Calculated properties

## Ag2NiAlF7 (Imma)
r2SCAN+U results
elastic tensor component C44: 40.9 GPa
elastic tensor component C55: 29.3 GPa
elastic tensor component C66: 21.3 GPa

## LaY2Au2Zn2Si4 (Immm)
r2SCAN meta-GGA results
elastic tensor component C44: 60.6 GPa
elastic tensor component C55: 73.2 GPa
elastic tensor component C66: 56.0 GPa

## orthorhombic Ba2MnS3 (Pnma)
r2SCAN+rVV10 results
elastic tensor component C11: 72.4 GPa
elastic tensor component C12: 37.0 GPa
elastic tensor component C13: 30.3 GPa
elastic tensor component C22: 87.2 GPa
elastic tensor component C23: 28.5 GPa
elastic tensor component C33: 84.6 GPa

## HfTi2Ni4Sb4 (I-42m)
r2SCAN meta-GGA results
elastic tensor component C11: 220 GPa
elastic tensor component C12: 79.6 GPa
elastic tensor component C13: 78.6 GPa
elastic tensor component C33: 204 GPa
elastic tensor component C44: 67.5 GPa
elastic tensor component C66: 75.0 GPa

## monoclinic Ca3Ga2N4 (C2/m)
r2SCAN meta-GGA results
elastic tensor component C44: 73.2 GPa
elastic tensor component C55: 43.5 GPa
elastic tensor component C66: 70.0 GPa
elastic tensor component C15: -14.3 GPa
elastic tensor component C25: 0.1 GPa
elastic tensor component C35: 12.6 GPa

## CsMoF7 (Pa-3)
r2SCAN meta-GGA results
elastic tensor component C11: 21.3 GPa
elastic tensor component C12: 13.3 GPa
elastic tensor component C44: 9.6 GPa

## orthorhombic neodymium manganite (Pnma)
r2SCAN+U results
elastic tensor component C11: 152 GPa
elastic tensor component C12: 135 GPa
elastic tensor component C13: 106 GPa
elastic tensor component C22: 295 GPa
elastic tensor component C23: 137 GPa
elastic tensor component C33: 259 GPa

## triclinic Na3H5Se4O16 (P-1)
r2SCAN meta-GGA results
elastic tensor component C24: 2.6 GPa
elastic tensor component C25: 5.7 GPa
elastic tensor component C26: 0.4 GPa
elastic tensor component C34: 5.0 GPa
elastic tensor component C35: 5.0 GPa
elastic tensor component C36: 0.6 GPa

## tetragonal Y2RuPt3Al4 (P-4m2)
r2SCAN meta-GGA results
elastic tensor component C11: 191 GPa
elastic tensor component C12: 114 GPa
elastic tensor component C13: 111 GPa
elastic tensor component C33: 188 GPa
elastic tensor component C44: 36.2 GPa
elastic tensor component C66: 55.6 GPa

## YMn3Ni2 (Cmmm)
r2SCAN meta-GGA results
elastic tensor component C44: 63.8 GPa
elastic tensor component C55: 65.6 GPa
elastic tensor component C66: 41.7 GPa

## orthorhombic ordered BaSe0.8S0.2 (Immm)
r2SCAN+rVV10 results
elastic tensor component C11: 72.2 GPa
elastic tensor component C12: 14.0 GPa
elastic tensor component C13: 39.0 GPa
elastic tensor component C22: 96.9 GPa
elastic tensor component C23: 14.0 GPa
elastic tensor component C33: 72.2 GPa

## BaYAuTe3 (P21/m)
r2SCAN+rVV10 results
elastic tensor component C44: 14.4 GPa
elastic tensor component C55: 14.5 GPa
elastic tensor component C66: 34.8 GPa
elastic tensor component C15: -4.6 GPa
elastic tensor component C25: -2.2 GPa
elastic tensor component C35: 1.4 GPa

## monoclinic Ca3Ga4Ge4 (C2/m)
r2SCAN meta-GGA results
elastic tensor component C44: 16.0 GPa
elastic tensor component C55: 27.9 GPa
elastic tensor component C66: 34.5 GPa
elastic tensor component C15: 8.1 GPa
elastic tensor component C25: -7.7 GPa
elastic tensor component C35: 2.8 GPa

## Ba3Mn2TaO9 (C2/m)
r2SCAN+U results
elastic tensor component C44: 95.3 GPa
elastic tensor component C55: 91.0 GPa
elastic tensor component C66: 105 GPa
elastic tensor component C15: 40.5 GPa
elastic tensor component C25: -7.0 GPa
elastic tensor component C35: 21.3 GPa

## Na3Ca3AlP4 (P63mc)
r2SCAN meta-GGA results
elastic tensor component C11: 80.7 GPa
elastic tensor component C12: 31.7 GPa
elastic tensor component C13: 21.4 GPa
elastic tensor component C33: 94.9 GPa
elastic tensor component C44: 24.3 GPa

## monoclinic YMo2SbO9 (C2/c)
r2SCAN meta-GGA results
elastic tensor component C44: 34.2 GPa
elastic tensor component C55: 28.6 GPa
elastic tensor component C66: 30.9 GPa
elastic tensor component C15: -4.1 GPa
elastic tensor component C25: -1.3 GPa
elastic tensor component C35: -4.0 GPa

## monoclinic K6Co2O7 (P2_1/c)
r2SCAN+U results
elastic tensor component C46: 1.3 GPa

## monoclinic C2H6BaN4O5 (P2_1/c)
r2SCAN+rVV10 results
elastic tensor component C44: 21.6 GPa
elastic tensor component C55: 6.1 GPa
elastic tensor component C66: 9.7 GPa
elastic tensor component C15: -2.3 GPa
elastic tensor component C25: -4.2 GPa
elastic tensor component C35: -1.7 GPa

## Mg14ZrSn (Amm2)
r2SCAN meta-GGA results
elastic tensor component C11: 83.7 GPa
elastic tensor component C12: 22.7 GPa
elastic tensor component C13: 24.8 GPa
elastic tensor component C22: 93.2 GPa
elastic tensor component C23: 29.3 GPa
elastic tensor component C33: 82.5 GPa

## monoclinic Sc4AuPSe2 (P2/m)
r2SCAN meta-GGA results
elastic tensor component C46: 21.9 GPa

## orthorhombic SrMgSi2 (Pnma)
r2SCAN meta-GGA results
elastic tensor component C44: 38.8 GPa
elastic tensor component C55: 45.3 GPa
elastic tensor component C66: 44.7 GPa

## CaCu3Ru4O12 (Im-3)
r2SCAN meta-GGA results
elastic tensor component C11: 418 GPa
elastic tensor component C12: 147 GPa
elastic tensor component C44: 79.9 GPa

## orthorhombic CaCoSnO4 (Imma)
r2SCAN+U results
elastic tensor component C11: 188 GPa
elastic tensor component C12: 71.7 GPa
elastic tensor component C13: 130 GPa
elastic tensor component C22: 241 GPa
elastic tensor component C23: 118 GPa
elastic tensor component C33: 164 GPa

## monoclinic Sr2Co(SeO3)2Cl2 (P2_1/c)
r2SCAN+U results
elastic tensor component C46: 0.9 GPa

## triclinic C4H7N8NaO3 (P-1)
r2SCAN+rVV10 results
elastic tensor component C45: -0.3 GPa
elastic tensor component C46: 1.5 GPa
elastic tensor component C56: -0.3 GPa

## monoclinic CuAl5Te8 (C2)
r2SCAN+rVV10 results
elastic tensor component C46: 0.0 GPa

## orthorhombic Mg3NiO4 (Cmmm)
r2SCAN+U results
elastic tensor component C11: 354 GPa
elastic tensor component C12: 100 GPa
elastic tensor component C13: 75.8 GPa
elastic tensor component C22: 332 GPa
elastic tensor component C23: 101 GPa
elastic tensor component C33: 358 GPa

## NaGaBr4 (Pnma)
r2SCAN+rVV10 results
elastic tensor component C44: 3.7 GPa
elastic tensor component C55: 7.6 GPa
elastic tensor component C66: 2.9 GPa

## tetragonal ZrCoIn5 (P4/mmm)
r2SCAN meta-GGA results
elastic tensor component C11: 156 GPa
elastic tensor component C12: 49.7 GPa
elastic tensor component C13: 65.4 GPa
elastic tensor component C33: 151 GPa
elastic tensor component C44: 34.5 GPa
elastic tensor component C66: 45.8 GPa

## orthorhombic MoFe2P12 (Pbcn)
r2SCAN meta-GGA results
elastic tensor component C44: 115 GPa
elastic tensor component C55: 129 GPa
elastic tensor component C66: 133 GPa

## ZrZnGaAl (Pmmm)
r2SCAN meta-GGA results
elastic tensor component C44: 86.5 GPa
elastic tensor component C55: 77.9 GPa
elastic tensor component C66: 81.5 GPa

## triclinic C10H13AgO2S2 (P-1)
r2SCAN+rVV10 results
elastic tensor component C11: 21.4 GPa
elastic tensor component C12: 8.0 GPa
elastic tensor component C13: 1.1 GPa
elastic tensor component C22: 15.6 GPa
elastic tensor component C23: 9.3 GPa
elastic tensor component C33: 26.6 GPa